Simulation summary

We ran LDA on ZnMg₂AsClI₂ [No. 6] and found that its conventional cell volume (7 atoms) is 207.2 Å³.

We ran AM05 on wurtzite cadmium sulfide and found that its conventional cell volume (Z = 2) is 99.76 Å³.

We ran r2SCAN+D3(BJ) on NbS₂H [No. 160] and found that its conventional cell volume (hexagonal axes, Z = 3) is 179.6 Å³.

We ran LDA on SnS2 [Fd-3m] and found that its conventional cell volume (48 atoms) is 1071 Å³.